Calculated properties

formula & space group & case & theory & Seebeck coefficient with 10¹⁹ electrons per cm³ at 600 K by AMSET [μV/K] & peak power factor with electrons at 600 K by AMSET [μW/(cm K²)] & peak power factor with electrons at 600 K by AMSET along the best axis [μW/(cm K²)] & ratio of the best axis's peak power factor with electrons at 600 K by AMSET to the worst axis's at that doping & peak figure of merit with electrons at 600 K for an assumed lattice \\
\hline
PbSe$_{2}$Sn & P2$_{1}$/c & temperature: 600, bands: hse06, carriers: electrons, doping: 19 & AMSET without the carriers' screening of phonons (r2SCAN's bands fitted to HSE06's, with spin-orbit coupling) & -336 & 14.4 & 38.1 & 14.0 & 0.59 \\